Compound	Space group	Case	Functional	Remark	Result
Ca2Mg2As2O	I4/mmm	-	r2SCAN + spin-orbit coupling	-	S (undoped, 900 K) -375 uV/K
CrTaB4	P6/mmm	-	DFT (r2SCAN)	-	DOS at the Fermi level 0.20 per eV per atom
BaMg5Si3	Cmcm	-	HSE06 + spin-orbit coupling	-	S (undoped, 300 K) 26 uV/K; S (undoped, 600 K) 3 uV/K; S (undoped, 900 K) -6 uV/K
CrRb3F7	P4/mbm	-	hybrid DFT (HSE06)	-	calculated band gap Eg 2.66 eV
PtZnLa2O6	R-3	-	DFT (r2SCAN)	without LO-TO splitting	highest phonon wavenumber at q = 0 (without LO–TO splitting) 662 cm-1
RbCsGeSe2S	C2/m	-	r2SCAN+rVV10	-	energy offset between the first and second valence bands 0.01 eV
BaLaAuS3	Pnma	-	r2SCAN+rVV10	-	average Ba Bader charge 1.46 e; average La Bader charge 1.92 e; average Au Bader charge -0.10 e; average S Bader charge -1.10 e
TbKS2	R-3m	S-site vacancy	DD-RSH-CAM	further charges may be stable; 4f levels left out	ε(2+/1+) − Ev 2.53 eV; Ec − ε(2+/1+) 1.42 eV; ε(1+/0) − Ev 3.37 eV; Ec − ε(1+/0) 0.58 eV
Li7Ge2	Cmmm	CB electrons	r2SCAN + spin-orbit coupling	The undoped crystal's own electrons and holes change the coefficient by 10 μV/K or more up to 10²¹ per cm³ at 300 K, up to 10²¹ at 600 K and up to 10²¹ at 900 K, and the second set's often at heavier doping and lower temperature too. Those values hang on the overlap, and on giving electrons and holes the same relaxation time. r2SCAN can close a real gap. HSE06 gives these bands no gap	thermoelectric power (TEP) at 600 K with doping of 1e+18 per cubic centimetre -9 uV/K; thermoelectric power (TEP) at 600 K with doping of 1e+19 per cubic centimetre -9 uV/K; thermoelectric power (TEP) at 600 K with doping of 1e+20 per cubic centimetre -9 uV/K; thermoelectric power (TEP) at 600 K with doping of 1e+21 per cubic centimetre -6 uV/K
KLiTlF5	C2/c	-	DFT (r2SCAN)	-	calculated lowest direct bandgap including spin-orbit interaction 3.96 eV
AlGa4P4Sb (010) surface	Cm	7.9 Å thin film	HISS+SOC	-	calculated smallest direct gap 2.249 eV
AuPd4In	Cmmm	-	DFT (PBEsol)	without LO-TO splitting	highest phonon wavenumber at q = 0 (without LO–TO splitting) 198 cm-1
TeSe5	C2	Te-site vacancy, under the most favorable growth conditions for the defect	r2SCAN+rVV10 with HSE06 band edges	further charges may be stable; From another starting structure this defect rearranged the whole cell, so a lower form exists, its energies are upper limits, and its levels may be wrong	midgap formation energy 0.95 eV
SnPtSe4	C2/m	p-type conduction	HSE06 + spin-orbit coupling	-	thermoelectric power (TEP) at 300 K with doping of 1e+18 per cubic centimetre 390 uV/K; thermoelectric power (TEP) at 300 K with doping of 1e+19 per cubic centimetre 201 uV/K; thermoelectric power (TEP) at 300 K with doping of 1e+20 per cubic centimetre 69 uV/K; thermoelectric power (TEP) at 300 K with doping of 1e+21 per cubic centimetre 27 uV/K
PrBa2SbO6	Fm-3m	CB electrons	hybrid DFT (HSE06)	-	maximum S²σ/τ at 300 K for abs(S) ≥ 100 μV/K 2.5 ×10¹⁰ W/(m K² s); maximum S²σ/τ at 600 K for abs(S) ≥ 100 μV/K 27 ×10¹⁰ W/(m K² s)
Ag2SiS3	P21/c	+3% (001) biaxial strain	MS1	-	calculated smallest direct gap 1.951 eV